## CsGaO2 (Pbca, no. 61), temperature: 300
Boltzmann equation in PET-MAD, on a structure that the potential relaxed and DFT didn't results
average phonon linewidth as a percentage of frequency at 300 K from a BTE calculation with a machine learning potential (MLP): 9.04 %

## CuAuIn2Te4 (I-4, no. 82), temperature: 300
Boltzmann equation in PET-MAD, on a structure that the potential relaxed and DFT didn't results
average phonon linewidth as a percentage of frequency at 300 K from a BTE calculation with a machine learning potential (MLP): 12.75 %